First-principles data

the hafnium titanium arsenide HfTiAs [Cmm2, orthorhombic] (2:2 superlattice) was studied in PBEsol, where its electronic density of states near the Fermi level (within about 0.4 eV) equals 0.681 states/eV per atom.
Within HSE06, NbAuAl [P-6m2] is found to have an electronic density of states near the Fermi level (within about 0.4 eV) of 0.444 states/eV per atom.
Within rev-vdW-DF2, the Zr-V-Mo compound Zr2VMo [R-3m, rhombohedral] is found to have an electronic density of states near the Fermi level (within about 0.4 eV) of 1.382 states/eV per atom and a maximum local spin moment of 1.792 μB.
Within PBEsol, a neutral vacancy on the Ir sublattice in yttrium iridium palladium carbide Y2IrPdC [P4/mmm, tetragonal] (supercell of 40 atoms) is found to have an electronic density of states near the Fermi level (within about 0.4 eV) of 0.437 states/eV per atom.
Within r2SCAN+rVV10, the Ir-Rh-Cu compound Ir2RhCu21 [P2/m, monoclinic] is found to have an electronic density of states near the Fermi level (within about 0.4 eV) of 0.475 states/eV per atom.
Zr8Ir5RhMn2 [Cm] was studied in PBEsol, where its electronic density of states near the Fermi level (within about 0.4 eV) equals 0.850 states/eV per atom, its spin polarisation in the vicinity of the Fermi level equals -23.26 % and its maximum local spin moment equals 2.669 μB.
Within PBEsol+SOC, the Pt-Pd-Co-Ni compound PtPdCoNi [Imma, orthorhombic] is found to have an electronic density of states near the Fermi level (within about 0.4 eV) of 1.423 states/eV per atom, a maximum local spin moment of 1.954 μB and a largest orbital moment magnitude on any atom of 0.124 μB.
A neutral vacancy on the Si sublattice (site 3 of 4) in iridium rhodium silicide Ir3RhSi4 [Pm, monoclinic] (supercell of 32 atoms) was studied in LDA, where its electronic density of states near the Fermi level (within about 0.4 eV) equals 0.459 states/eV per atom.